Computed values

formula, symmetry, system, functional, lowest optical-branch frequency at the BZ center (negative for an imaginary mode) [cm^-1]
TiSiO4, "C222_1, orthorhombic", -, SevenNet-0+D3(BJ) (machine-learned potential), -51.14
NiRh4, "I4/m, tetragonal", at p = 5 GPa, HSE, 139.0
AlNiTa, "P-6m2, hexagonal", -, MACE-MPA-0 (machine-learned potential), 83.81
Lu2C3N6, "R-3c, rhombohedral", in the Sc2C3N6 lattice, HSE, -40.57
Ti2YN3, "I4/mmm, tetragonal", at p = 4.5 GPa, GGA-PBEsol, 196.4
InScCu2O2Te2, P4mm, at 15 GPa, HSEsol, 84.08
GaNb2C MAX phase, "P6_3/mmc, hexagonal", -, GGA-PBEsol, 83.11
Cu3AsSe3S, "R3m, rhombohedral", at p = 4 GPa, GGA-PBEsol, 48.08